Computed values

Q: What does r²SCAN give for Sr3Pt4As4 (space group Pmmm)?
A: The average Bader volume of Sr is 17.8 Å³, the average Bader volume of Pt is 24.4 Å³ and the average Bader volume of As is 21.6 Å³.

Q: What does r2SCAN+U give for CsTlNpBr6 (space group P-31c)?
A: The average Bader volume of Cs is 41.2 Å³, the average Bader volume of Tl is 35.2 Å³, the average Bader volume of Np is 19.7 Å³ and the average Bader volume of Br is 42.1 Å³.